DFT results

Within rVV10+SOC, Mn5SbTe2 (space group I4/mmm) (remark: another spin order may be lower) is found to have a total spin moment of 10.41 μB per formula unit.
Within r2SCAN meta-GGA, trigonal Mo<sub>2</sub>AlCsO<sub>8</sub> (space group P-3m1) is found to have a total spin moment of 0.00 μB per formula unit.
rhombohedral MnNi<sub>2</sub>Co<sub>2</sub> (space group R-3m) was studied in DFT (PBEsol) (remark: another spin order may be lower), where its total spin moment equals 2.22 μB per formula unit.
orthorhombic WNa<sub>4</sub>Se<sub>4</sub>S (space group Pnma) was studied in r²SCAN+rVV10, where its total spin moment equals 0.00 μB per formula unit.
Within r²SCAN+rVV10, triclinic PdTi<sub>2</sub>BaAs<sub>4</sub> (space group P-1) is found to have a total spin moment of 0.00 μB per formula unit.
Within HSE06 hybrid DFT, monoclinic V<sub>2</sub>NiMnO<sub>7</sub> (space group C2) (remark: not the ground state; doubtful: it relaxed to a cell whose proportions differ from the given one's by over 8%) is found to have a total spin moment of 7.00 μB per formula unit.
Within r2SCAN meta-GGA, monoclinic Mn<sub>5</sub>CaSr<sub>4</sub>O<sub>15</sub> (space group P2/m) (remark: another spin order may be lower) is found to have a total spin moment of 3.17 μB per formula unit.
hexagonal GaMgY (space group P-62m) was studied in r2SCAN meta-GGA, where its total spin moment equals 0.00 μB per formula unit.
rhombohedral ReCl<sub>6</sub> (space group R-3) was studied in DFT-LDA, where its total spin moment equals 0.36 μB per formula unit.
tetragonal Cr<sub>2</sub>BaOS<sub>2</sub> (space group P4/mmm) was studied in r2SCAN meta-GGA, where its total spin moment equals 0.00 μB per formula unit.
Within HSE06 hybrid DFT, rhombohedral CuLaO<sub>3</sub> (space group R-3c) is found to have a total spin moment of 0.00 μB per formula unit.
Within r2SCAN meta-GGA, orthorhombic FeW<sub>2</sub>B<sub>2</sub> (space group Immm) (remark: the magnetic order is undecided) is found to have a total spin moment of 1.6 μB per formula unit.
trigonal Mn<sub>2</sub>SrF<sub>6</sub> (space group P-31m) was studied in r²SCANh, where its total spin moment equals 10.00 μB per formula unit.
Within r2SCAN meta-GGA, orthorhombic Ga<sub>37</sub>Zn<sub>17</sub>V<sub>9</sub>Ti<sub>9</sub> (space group Immm) is found to have a total spin moment of 0.00 μB per formula unit.
trigonal Ca<sub>3</sub>BaSi<sub>2</sub>O<sub>8</sub> (space group P-3m1) was studied in r2SCAN meta-GGA, where its total spin moment equals 0.00 μB per formula unit.
triclinic BiN<sub>9</sub> (space group P-1) was studied in r2SCAN meta-GGA, where its total spin moment equals 0.00 μB per formula unit.
hexagonal Ni<sub>2</sub>P (space group P-62m) was studied in r²SCAN+rVV10, where its total spin moment equals 0.00 μB per formula unit.
MnHgS2 (space group P3m1) was studied in DFT-LDA (remark: another spin order may be lower), where its total spin moment equals 4.88 μB per formula unit.
Within r²SCAN+rVV10, triclinic CaP<sub>3</sub> (space group P-1) is found to have a total spin moment of 0.00 μB per formula unit.
Within LAK, tetragonal FeCs<sub>3</sub>Se<sub>4</sub> (space group I4/mmm) (remark: not the ground state) is found to have a total spin moment of 5.03 μB per formula unit.
orthorhombic ReMo<sub>8</sub>Al<sub>6</sub>N<sub>18</sub> (space group Amm2) was studied in r2SCAN meta-GGA, where its total spin moment equals 0.00 μB per formula unit.
Within r2SCAN meta-GGA, rhombohedral Cu<sub>2</sub>O<sub>3</sub> (space group R-3c) is found to have a total spin moment of 0.00 μB per formula unit.
orthorhombic FeB (space group Cmcm) was studied in DFT (PBE), where its total spin moment equals 1.25 μB per formula unit.
Within HSE06 hybrid DFT, tetragonal LiCsBr<sub>2</sub> (space group P4/nmm) is found to have a total spin moment of 0.00 μB per formula unit.